Computed values

Mn2FeRuN4 in P1 by r2SCAN → volume of the conventional unit cell (8 atoms) 87.04 Å³, volume per atom 10.88 Å³
Ti4WCN4 in No. 44 by SevenNet-0 (machine-learned potential) → unit-cell volume 195.9 Å³, number of formula units Z 2
CrB-type nickel monoboride by TM → volume of the unit cell 62.73 Å³, number of atoms in the cell 8
TiFeIrZn in No. 216 by MACE-MPA-0 (machine-learned potential) → unit cell volume 218.9 Å³, number of atoms in the cell 16